Formula, Space group, Method, Remark, Result
orthorhombic ordered Hg0.5Zn0.5Se, Pna2_1, HSE06+SOC, -, "thermopower S (undoped, a direction, 600 K) -625 μV/K; thermopower S (undoped, a direction, 900 K) -415 μV/K; Seebeck tensor component Sbb at 900 K without doping -434 μV/K; undoped c-axis Seebeck coefficient at 600 K -699 μV/K; undoped c-axis Seebeck coefficient at 900 K -460 μV/K"
monoclinic Sr2VN3, C2/c, r2SCAN+SOC, -, intrinsic S at 900 K -359 μV/K
trigonal HfZr2Se6, P-3m1, HSE06+SOC, -, intrinsic S at 600 K 54 μV/K; intrinsic S at 900 K 18 μV/K
rhombohedral ordered Ba3As0.5P1.5, R3, r2SCAN+SOC, "The undoped crystal's own electrons and holes change the coefficient by 10 μV/K or more up to 10¹⁸ per cm³ at 900 K, and the second set's often at heavier doping and lower temperature too. Those values hang on the gap, and on giving electrons and holes the same relaxation time. r2SCAN usually makes a gap too narrow. HSE06 gives these bands a gap of 1.43 eV", "thermopower S (undoped, a direction, 900 K) -500 μV/K; undoped c-axis Seebeck coefficient at 900 K -557 μV/K"
tetragonal AgAlGeTe4, I-4, r2SCAN+SOC, "The undoped crystal's own electrons and holes change the coefficient by 10 μV/K or more up to 10¹⁸ per cm³ at 600 K and up to 10¹⁹ at 900 K, and the second set's often at heavier doping and lower temperature too. Those values hang on the gap, and on giving electrons and holes the same relaxation time. r2SCAN usually makes a gap too narrow. HSE06 gives these bands a gap of 0.88 eV", intrinsic S at 300 K 77 μV/K; intrinsic S at 600 K -33 μV/K; intrinsic S at 900 K -36 μV/K
monoclinic AuSb2S2, P2_1/m, r2SCAN+SOC, "The undoped crystal's own electrons and holes change the coefficient by 10 μV/K or more up to 10²¹ per cm³ at 300 K, up to 10²¹ at 600 K and up to 10²¹ at 900 K, and the second set's often at heavier doping and lower temperature too. Those values hang on the overlap, and on giving electrons and holes the same relaxation time. r2SCAN can close a real gap. HSE06 gives these bands no gap", thermoelectric power of the undoped crystal along its least conducting principal axis at 300 K -3 μV/K; thermoelectric power of the undoped crystal along its least conducting principal axis at 600 K -5 μV/K; thermoelectric power of the undoped crystal along its least conducting principal axis at 900 K -20 μV/K
rhombohedral Cu2MgSe2, R-3m, HSE06+SOC, -, "thermopower S (undoped, a direction, 900 K) -530 μV/K; undoped c-axis Seebeck coefficient at 900 K -467 μV/K"
orthorhombic K2NaGaAs2, Ibam, HSE06+SOC, -, intrinsic S at 900 K -804 μV/K